Computed values

Within r2SCAN, the (11$\bar{2}$1) facet of YZr$_{2}$B$_{6}$ [P6/mmm] is found to have a work function of 3.67 eV.
The (0001) facet of HfPtAl [P$\bar{6}$2m] (top layer Hf$_{3}$Pt, then Pt$_{2}$Al$_{3}$) was studied in r2SCAN, where its work function equals 4.29 eV.